| formula | space group | functional | result |
|---|---|---|---|
| clinoenstatite (magnesium metasilicate) | No. 14 | r²SCAN | volume of the conventional unit cell (Z = 8) 415.2 Å³ |
| TiW<sub>3</sub> | No. 71 | SevenNet-l3i5 (machine-learned potential) | unit-cell volume (8 atoms) 128.1 Å³ |
| Sr2Ga5Ge3 | P-4m2 | r²SCAN | unit cell volume (Z = 1) 217.5 Å³; volume per atom 21.75 Å³ |
| Nb<sub>3</sub>WSi<sub>2</sub>C<sub>6</sub> | No. 156 | MACE-MPA-0 (machine-learned potential) | volume of the conventional unit cell (12 atoms) 152.9 Å³; volume per atom 12.74 Å³ |
| SrNdCoSi | P4/nmm | r2SCAN+rVV10 | conventional cell volume (8 atoms) 217.4 Å³ |
| CsTcO(OH)F<sub>2</sub> | No. 11 | r²SCAN | volume of the unit cell 450.2 Å³; number of formula units Z 4; volume per atom 16.08 Å³ |
| CoAsTe | No. 31 | SevenNet-0 (machine-learned potential) | cell volume V 111.3 Å³; number of atoms in the cell 6; volume per atom 18.55 Å³ |
| GaAl<sub>4</sub>Sb<sub>5</sub> | No. 44 | PBEsol | unit cell volume 581.2 Å³; number of formula units Z 2 |
| GaVCGe | No. 160 | SevenNet-l3i5 (machine-learned potential) | conventional cell volume (hexagonal axes) 180.7 Å³; number of atoms in the cell 12 |
| Ag<sub>4</sub>AlF<sub>7</sub> | No. 12 | r²SCAN | unit cell volume 334.3 Å³; number of atoms in the cell 24 |
| NbV3 | P4/nmm | LDA | unit-cell volume 110.6 Å³; number of formula units Z 2 |
| Nd<sub>2</sub>Ni<sub>5</sub>B<sub>4</sub> | No. 12 | r²SCAN | cell volume V 271.0 Å³; number of atoms in the cell 22 |
| LiNd<sub>2</sub>OsO<sub>6</sub> | No. 14 | r²SCAN | volume of the unit cell (20 atoms) 242.6 Å³; volume per atom 12.13 Å³ |
| TaMoRu3Co3 | Pm, monoclinic | PBE | unit cell volume 105.6 Å³; number of atoms in the cell 8 |
| chalcopyrite CdGeAs2 | I-42d | r2SCANh | volume of the conventional unit cell 400.8 Å³; number of formula units Z 4; volume per atom 25.05 Å³ |
| MnCo<sub>2</sub>P | No. 225 | r²SCAN | unit cell volume (Z = 4) 174.1 Å³ |